DFT results

Task: estimate the SevenNet-0 (machine-learned potential) result for CoNi<sub>2</sub>Ga<sub>3</sub> (P4/mmm, tetragonal).
Answer: cell volume V 73.21 Å³ and number of atoms in the cell 6